Simulation summary

CsY3Cu2Te6 [C2/m] / hybrid DFT (HSE06) / unit cell volume: 798.2 Å³ / number of formula units Z: 2